DFT results

## La-Cu-In compound La2CuIn8 (P4/mmm)
r²SCAN results
CIELAB lightness: 88
a*: -2
color parameter b*: 6
chroma C*: 6

## La3N2Sb (Pmmn)
r²SCAN results
∂E_g/∂p: -32.6 meV/GPa
calculated slope of E_g versus the natural logarithm of volume: 2.20 eV
calculated direct band gap deformation potential ∂E_g,dir/∂ln V: 2.20 eV
K: 67.3 GPa

## lanthanum hafnium silicon oxynitride glass (La0.46Hf0.38Si0.16O1.615N0.103)
r²SCAN+rVV10 results
remark: a learned potential made the glass
mass density (ρ): 6.85 g/cm³

## S4Sn2TeTl2 (C2/c)
r²SCAN+rVV10 results
ΔH_f: -0.5 eV/atom

## LiCa2NiN2 (lithium calcium nickel nitride) (P4_2/mnm), double counting: fixed, bands: r2scan, kelvin: 600
r²SCAN+DMFT at 600 K with a fixed double counting results
magnetic-ion contribution to the states at the poorer edge of the DMFT gap (0 if there is no gap or a wide band sets it): 47 %

## MnFeSnSe3 (P4/nmm)
r²SCAN+rVV10 results
volume: 24 A^3/atom

## ClFeMoS4 (P4/nmm)
r²SCAN+rVV10 results
maximum site-projected spin moment: 3.623 μB

## SrRh3Ge2 (strontium rhodium germanide) (P6/mmm)
r²SCAN results
ρλ along the worst axis: 35.3 ×10⁻¹⁶ Ω m²

## ZrCo2RuB (zirconium cobalt ruthenium boride) (P4/mmm), 99Ru Mössbauer resonance
r²SCAN results
ruthenium isomer shift referenced to metallic ruthenium: -0.12 mm/s
Ru Mössbauer quadrupole coupling constant e²qQ: -0.70 mm/s
principal EFG component V_zz at the Ru site: -8.97 ×10²¹ V/m²
(V_xx − V_yy)/V_zz at the Ru site: 0.00

## monoclinic hafnia, nearest-neighbor S_O–In_Hf pair
HSE results
remark: In_Hf–S_O(+5) can rearrange into a lower defect; In_Hf–S_O(+5) may not be converged; a level of In_Hf–S_O may be missing
ε(+5/+3) − E_v: 1.14 eV
E_c − ε(+5/+3): 4.54 eV

## CuAuGa2O4 (copper gold gallium oxide) (P-6m2), temperature: 600 K
r²SCAN results
κ_L: 8.7 W/(m·K)
isotopically pure κ_ph: 8.7 W/(m·K)
phonon thermal conductivity for a grain size of 100 nm: 5.7 W/(m·K)
lattice thermal diffusivity: 2.6 mm²/s
isochoric heat capacity per unit volume: 3.37 MJ/(m³ K)
anharmonic phonon linewidth as a percentage of phonon frequency (weighted by heat capacity): 4.3

## CsLiZrF6 (cesium lithium zirconium fluoride) (P312), (0001)-plane biaxial strain: +1.5%
HSE results
strain perpendicular to the (0001) plane: -1.221 %

## HfIr3H (Pm-3m)
SCAN results
total magnetic moment per atom: 0.0 Bohr magnetons per atom

## film of cubic ZrN (100) on L12-ordered CuAu3 (100)
r²SCAN+rVV10 results
work of separation per unit area: 2.37 J/m2
minimum interfacial distance: 2.80 Å
contact potential difference Φ(film) − Φ(substrate): -2.98 eV

## calcium thiogallate (Fddd), Gd_Ca, on the 8a site, fractional coordinates 0.12, 0.12, 0.12
HSE results
remark: 4f levels left out
ε(+1/0) − E_v: 3.41 eV
E_c − ε(+1/0): 0.54 eV
ε(0/-1) − E_v: 3.56 eV
E_c − ε(0/-1): 0.39 eV
ε(-1/-3) − E_v: 3.85 eV
E_c − ε(-1/-3): 0.10 eV

## CuLa3S7Si (P6_3), Zr_La
DD-RSH-CAM results
remark: further charges may be stable
ε(+1/0) − E_v: 2.27 eV
E_c − ε(+1/0): 0.78 eV

## CrMoN2 (P4/mmm), at 3 GPa
r²SCAN results
remark: doubtful
density of electronic states g(E) within roughly 0.2 eV on either side of the Fermi level: 0.482 states/eV per atom
mean Fermi velocity ⟨v_F⟩: 4.550 10⁵ m/s
spin polarization around the Fermi energy: -14.66 %
maximum site-projected spin moment: 2.673 μB

## Co4Ni3PtTi4W4 (Immm)
GGA-PBEsol results
density of electronic states g(E) within roughly 0.4 eV on either side of the Fermi level: 0.980 states/eV per atom
enthalpy of mixing ΔH_mix from the Pmmm end members TiWCoPt and TiWCoNi: 5.212 meV atom⁻¹

## R-3 ZnTiO3(10-14) on P2/c ZnWO4(110)
r²SCAN+rVV10 with HSE06 band edges results
valence-band edge of the film above that of the substrate: 0.570 eV
conduction-band edge of the film above that of the substrate: 0.983 eV

## Ge2P2S6 (Pc), valence-band holes
r²SCAN + spin-orbit coupling results
S (300 K, doping 1e+18 cm⁻³): 590 μV K⁻¹
S (300 K, doping 1e+19 cm⁻³): 393 μV K⁻¹
S (300 K, doping 1e+20 cm⁻³): 211 μV K⁻¹
S (300 K, doping 1e+21 cm⁻³): 88 μV K⁻¹

## AgIn2PSe2 (I-4m2), In_Ag, growth conditions most conducive to defect formation
r²SCAN+rVV10 with HSE06 band edges results
remark: further charges may be stable
defect formation enthalpy with the Fermi energy at midgap: 0.10 eV

## NaInSe2 (sodium indium selenide) (I-42d)
HSE results
calculated band gap: 2.4 eV

## Pr4SbTe3 (I4/mmm)
r²SCAN results
calculated density: 6.68 g/cm³
formation energy with respect to competing phases: 1 meV atom⁻¹
density of states at the Fermi level: 0.46 per eV per atom

## Ag3NbSeTe3 (R3m)
r²SCAN results
electron effective mass m*: 1.09 m_0